{"compound": "PtSi2As2", "space_group": "C2", "method": "r2SCAN+rVV10", "magnetic moment [μB per formula unit]": 0.00}
{"compound": "CaC2-type SrC2", "method": "DFT-r2SCAN", "magnetic moment [μB per formula unit]": 0.00}
{"compound": "TiMoRu2As2", "space_group": "P2_1/m", "method": "DFT-r2SCAN", "magnetic moment [μB per formula unit]": 0.45}
{"compound": "Ca5Pt3", "space_group": "I4/mcm", "method": "DFT-r2SCAN", "magnetic moment [μB per formula unit]": 0.00}
{"compound": "LN-type ZnTiO3", "method": "r2SCANh", "magnetic moment [μB per formula unit]": 0.00}
{"compound": "Mn2Au3Al", "space_group": "P4mm", "method": "optB88-vdW", "remark": "another spin order may be lower", "magnetic moment [μB per formula unit]": 8.20}
{"compound": "Cs3Na2TaO5", "space_group": "C2/c", "method": "DFT-r2SCAN", "magnetic moment [μB per formula unit]": 0.00}
{"compound": "C15 SmRh2", "method": "DFT-r2SCAN", "remark": "4f moments left out", "magnetic moment [μB per formula unit]": 0.00}
{"compound": "Ba2CuO3", "space_group": "Immm", "method": "rev-vdW-DF2", "magnetic moment [μB per formula unit]": 0.00}
{"compound": "Mo2Ag3Co3", "space_group": "Amm2", "method": "DFT-r2SCAN", "remark": "another spin order may be lower", "magnetic moment [μB per formula unit]": 4.77}
{"compound": "Bi7ReSb24Se48", "space_group": "Cm", "method": "r2SCAN+rVV10", "remark": "the magnetic order is undecided", "magnetic moment [μB per formula unit]": 2.00}
{"compound": "ZnZrN", "space_group": "P4/nmm", "method": "DFT-r2SCAN", "magnetic moment [μB per formula unit]": 0.00}
{"compound": "Co3CuNi4", "space_group": "P2/m", "method": "DFT-HSE06", "remark": "another spin order may be lower", "magnetic moment [μB per formula unit]": 8.88}
{"compound": "Bi3Sc2Al3O12", "space_group": "Ia-3d", "method": "DFT-r2SCAN", "magnetic moment [μB per formula unit]": 0.00}
{"compound": "Ba2CrSbO6", "space_group": "Fm-3m", "method": "N12", "remark": "other calculations of this phase find no net moment", "magnetic moment [μB per formula unit]": 3.0}
{"compound": "HfZr4N", "space_group": "C2/c", "method": "DFT-r2SCAN", "magnetic moment [μB per formula unit]": 0.00}
{"compound": "CrAl3", "space_group": "I4/mmm", "method": "DFT-r2SCAN", "magnetic moment [μB per formula unit]": 0.00}
{"compound": "Cs2S2O6", "space_group": "P6_3mc", "method": "DFT-r2SCAN", "magnetic moment [μB per formula unit]": 0.00}
{"compound": "PdNi", "space_group": "Pm-3m", "method": "DFT-PBE", "remark": "another spin order may be lower", "magnetic moment [μB per formula unit]": 1.04}
{"compound": "A-type Gd2O3", "method": "DFT-r2SCAN", "magnetic moment [μB per formula unit]": 0.00}
{"compound": "CoNi4", "space_group": "Immm", "method": "DFT (LDA)", "remark": "another spin order may be lower", "magnetic moment [μB per formula unit]": 4.03}
{"compound": "MnWO5", "space_group": "P4/n", "method": "DFT-r2SCAN", "remark": "another spin order may be lower", "magnetic moment [μB per formula unit]": 3.00}
{"compound": "CuZn2O3", "space_group": "P3m1", "method": "DFT-PBE", "magnetic moment [μB per formula unit]": 0.12}
{"compound": "SrNi5As3", "space_group": "Cmcm", "method": "DFT-PBE", "magnetic moment [μB per formula unit]": 0.00}